Ba3Sn2O7 in I4/mmm, No. 139, oxygen monovacancy (VO), Wyckoff position 2b at (0, 0, 0.5) / r2SCAN with HSE06 band edges (remark: further charges may be stable) / no. of unpaired electrons for defect charge +2: 0.00 / no. of unpaired electrons for defect charge +1: 1 / no. of unpaired electrons for defect charge 0: 0.00